r²SCAN+rVV10 run on Cs₂CdGeCl₆ in #225 finished: E above hull = 16 meV/atom, cohesive energy = 3.20 eV atom⁻¹, mass density = 3.84 g/cm³
r2SCAN meta-GGA run on PbZnP₂O₇ in #14 finished: average electron effective mass = 1.10 m₀